First-principles data

AuFrPo [Pmma] | r2SCAN+rVV10 | unit-cell volume 250.3 Å³ | number of formula units Z 2
In2Ga2AsSbP2 [Pm] | MS2 | unit-cell volume 203.6 Å³ | number of formula units Z 1 | volume per atom 25.45 Å³
BiLaOSSe [P4/nmm] | DFT-r2SCAN | cell volume V 242.3 Å³ | number of atoms in the cell 10
cesium potassium antimonide [Fm-3m] | DFT-PBEsol | volume of the unit cell 625.9 Å³ | number of atoms in the cell 16 | volume per atom 39.12 Å³
Mg2Mn2S3Se [R-3m] | DFT-PBEsol (remark: not the ground state) | unit cell volume (hexagonal axes, 24 atoms) 417.0 Å³
BGaP2 [P-4m2] | DFT (LDA) | unit cell volume (Z = 1) 61.48 Å³
CaF8Hg3 [Pm-3m] | DFT-PBEsol | cell volume 168.2 Å³ | number of atoms in the cell 12 | volume per atom 14.01 Å³
Co2Ni3Pd2 [Imm2] | SevenNet-0 (machine-learned potential) | unit-cell volume 172.5 Å³ | number of formula units Z 2